When a film of P63/mmc Ti2AlN(0001) on I41/amd BaCu2O2(100) is calculated with r²SCAN+rVV10, the shortest distance across is 2.00 Å and the interface dipole is 2.79 eV.
When a film of R3c BiAlO3(11-20) on Fd-3m MgSc2S4(110) is calculated with r²SCAN+rVV10, the shortest distance across is 1.90 Å.
We ran r²SCAN+rVV10 on a film of P-43m Cu3VS4(110) on P63/mmc WS2(0001) and found that its shortest distance across is 2.18 Å.
When I4/mmm TiAl3(112) on Pnma YAlO3(100), fit 2 is calculated with r²SCAN+rVV10, the shortest distance across is 1.85 Å and the interface dipole is 0.886 eV.
When P-62m TaN(10-10) on Fm-3m CaSe(100), fit 2 is calculated with r²SCAN+rVV10, the shortest distance across is 2.38 Å and the interface dipole is 0.839 eV.
We ran r²SCAN+rVV10 on a film of P4/mbm Ta3B2(111) on Pm-3m BaSnO3(110) and found that its shortest distance across is 1.44 Å and its interface dipole is 0.185 eV.
We ran r²SCAN+rVV10 on a film of Fm-3m Co2MnGe(110) on Pnma LaInO3(100) and found that its shortest distance across is 1.94 Å and its interface dipole is 1.12 eV.
We ran r²SCAN+rVV10 on Cmc21 SrBi2Ta2O9(100) on Fd-3m C(100) and found that its shortest distance across is 1.23 Å.
We ran r²SCAN+rVV10 on a film of Pmmn Cu3Al(001) on I41md NbP(001) and found that its shortest distance across is 2.48 Å.
When Cmcm HfGe2(010) on F-43m CdS(100) is calculated with r²SCAN+rVV10, the shortest distance across is 2.55 Å and the interface dipole is -2.61 eV.
When Pm-3m LaSn3(111) on P-3m1 La2O3(0001) is calculated with r²SCAN+rVV10, the shortest distance across is 2.28 Å and the interface dipole is 0.224 eV.
We ran r²SCAN+rVV10 on a film of Fd-3m MgAl2O4(100) on F-43m GaAs(100), lattice match 2 and found that its shortest distance across is 1.91 Å.